{"formula": "Pd3Rh", "sg": "Pm-3m", "xc": "PBEsol+SOC", "unit cell volume (4 atoms) [Å³]": 57.00}
{"formula": "Sr₇Cu₈SnO₁₆", "sg": "Cm", "xc": "r2SCAN+U", "unit cell volume [Å³]": 842.2, "number of formula units Z": 2}